DFT results

Within DFT (r2SCAN), MnSi₃P₃ in #4 is found to have a calculated band gap in the semiconducting spin channel of 1.28 eV.
Cs2Np2PuTe6 in C2/m was studied in r2SCAN+rVV10, where its calculated band gap in the semiconducting spin channel equals 2.31 eV.
MgNi₂O₄ in #62 was studied in r2SCAN+U, where its calculated band gap in the semiconducting spin channel equals 2.91 eV.